SrCu$_4$As$_2$ (P4$_2$/mnm, No. 136)
functional: r²SCAN
minimum copper–arsenic bond distance d$_{min}$: 2.51 Å
minimum strontium–arsenic bond distance d$_{min}$: 3.02 Å

CrTaO$_4$ (I4$_1$md, No. 109)
functional: r²SCAN+U
minimum tantalum–oxygen bond distance d$_{min}$: 1.92 Å
minimum chromium–oxygen bond distance d$_{min}$: 1.98 Å